| Formula | Symmetry | Method | Result |
|---|---|---|---|
| trigonal PuTlNaF6 | P-31c | DFT-r2SCAN | μ_0M_s 0.26 T |
| orthorhombic C6HN2OS4 | Fdd2 | r2SCAN+rVV10 | μ_0M_s 0.062 T; spin polarization P at the Fermi energy 99 % |
| FeNi12In3 | P4/mmm | DFT-r2SCAN | μ_0M_s 0.49 T; spin polarization P at the Fermi energy -57 % |
| NiPd5Zn2 | Pbam | DFT-r2SCAN | μ_0M_s 0.17 T; spin polarization P at the Fermi energy -40 % |
| C14H28CoN2O16P4 | P-1 | r2SCAN+rVV10 | μ_0M_s 0.059 T |
| orthorhombic PtLa3Ge2 | Pnma | DFT-r2SCAN | μ_0M_s 0.065 T; spin polarization P at the Fermi energy 52 % |
| trigonal RuCsIO6 | P312 | DFT-r2SCAN | μ_0M_s 0.15 T |
| monoclinic WNpTlO6 | C2/m | DFT-r2SCAN | μ_0M_s 0.15 T |
| monoclinic UCrOSe2 | C2/m | DFT-r2SCAN | μ_0M_s 0.76 T; spin polarization P at the Fermi energy 100 % |
| SnV4Se8 | F-43m | DFT-r2SCAN | μ_0M_s 0.31 T |
| CuCrVS4 | Imma | DFT-r2SCAN | μ_0M_s 0.39 T; spin polarization P at the Fermi energy 81 % |
| cubic NiO | Fm-3m | r2SCAN+U | μ_0M_s 0.00 T; energy gain of the FM state over the most stable alternative spin configuration -110 meV per magnetic atom |
| triclinic Ni3MgLi3O8 | P1 | r2SCAN+U | μ_0M_s 0.087 T |
| triclinic TiFe2O5 | P1 | r2SCAN+U | μ_0M_s 0.32 T |
| tetragonal MoCs3F6 | I4/mmm | r2SCAN+U | μ_0M_s 0.15 T |
| Y5Si3 | I4/mcm | DFT-r2SCAN | μ_0M_s 0.044 T; spin polarization P at the Fermi energy 63 % |
| LaRhSb2 | P4/nmm | r2SCAN+rVV10 | μ_0M_s 0.041 T; spin polarization P at the Fermi energy 17 % |
| rhombohedral Cu6Pd12Ni | R-3 | DFT-r2SCAN | μ_0M_s 0.13 T; spin polarization P at the Fermi energy -37 % |
| orthorhombic Zn3TiHf | Cmcm | DFT-r2SCAN | μ_0M_s 0.095 T; spin polarization P at the Fermi energy 1 % |
| triclinic Ni13Co2 | P-1 | DFT-r2SCAN | μ_0M_s 0.97 T; spin polarization P at the Fermi energy -72 % |
| monoclinic PaSrBr6 | C2/c | r2SCAN+rVV10 | μ_0M_s 0.038 T |
| tetragonal Pd4TiSc3 | I4/mmm | DFT-r2SCAN | μ_0M_s 0.052 T; spin polarization P at the Fermi energy 14 % |
| Gd2Al3Ge4 | Cmce | DFT-r2SCAN | μ_0M_s 0.95 T; spin polarization P at the Fermi energy 26 % |
| triclinic Pu3RhK2O12 | P1 | r2SCAN+U | μ_0M_s 0.19 T |